Simulation summary

- HgIn4P4S in R3m: r²SCAN density 5.26 g/cm³, energy above competing phases 20 meV/atom, cohesive energy 3.02 eV/atom
- YAgO2 in P2/m: r²SCAN density 6.131 g/cm³, mean distance to the nearest neighbour 2.210 Å, lattice constant a 5.965 Å, lattice constant b 3.415 Å, lattice constant c 6.088 Å, β of the conventional cell 92.10 °
- CdZnTeSe in R3m: r2SCAN+rVV10 density 5.65 g/cm³, energy above competing phases 105 meV/atom, cohesive energy 2.62 eV/atom
- ZrTiGe in P4/nmm, spin polarization neglected: r²SCAN density 6.46 g/cm³, cohesive energy 5.55 eV/atom, states at Fermi level 0.804 per eV per atom
- LaAgTi2O6 in R32: r²SCAN density 6.22 g/cm³, energy above competing phases 48 meV/atom
- La2Zn2BN3 in Pmma: r²SCAN density 5.92 g/cm³, energy above competing phases 241 meV/atom, cohesive energy 4.88 eV/atom, states at Fermi level 0.19 per eV per atom
- melt-quenched amorphous FeCoB (atomic ratio Fe:Co:B = 54:16:30): r²SCAN (remark: a learned potential made the glass) density 7.337 g/cm³, mean coordination 11.975, mean bond length 2.398 Å, formation energy -0.027 eV/atom
- Cs2SnTeSe2 in C2/m: r²SCAN density 4.26 g/cm³, energy above competing phases -3 meV/atom, cohesive energy 3.03 eV/atom
- glassy Si14.8Y11.9B10.4O63: r2SCAN+rVV10 (remark: a learned potential made the glass) density 3.294 g/cm³, Young's modulus 75.540 GPa, mean coordination of the cations 4.545, mean bond length 1.893 Å, formation energy -3.137 eV/atom
- Ba3Sr3Cu6Mn4O8S6 in P1: r2SCAN+U density 5.35 g/cm³, energy above competing phases 102 meV/atom, states at Fermi level 0.13 per eV per atom
- glassy Al14.5Ta11.3La9.6O64.5: r2SCAN+rVV10 (remark: a learned potential made the glass) density 5.840 g/cm³, Young's modulus 87.936 GPa, mean coordination of the cations 5.589, mean bond length 2.102 Å, formation energy -3.325 eV/atom
- Fe5Co6Al in P-3m1: r²SCAN density 7.98 g/cm³, energy above competing phases -3 meV/atom, cohesive energy 4.89 eV/atom, states at Fermi level 0.19 per eV per atom